cubic LuIn3 (space group Pm-3m) / PBEsol / electronic DOS in a window of about ±0.2 eV centered on the Fermi energy: 0.421 states/eV per atom / arithmetic mean of the Voigt and Reuss shear moduli: 28.71 GPa / Young's modulus (Voigt–Reuss–Hill average): 74.86 GPa / C11: 98.86 GPa / C12: 45.78 GPa / C44: 30.27 GPa
Sr3SnS4 (space group R3m) / r2SCAN / V/N: 27 Å3/atom
TiPt3 (space group Pmmn), neutral Ti vacancy, Ti-rich / PBE / ΔE_f: 4.5 eV
Rb2HgSnTe4 (space group I-42m) / HSEsol / calculated E_gap: 1.3 eV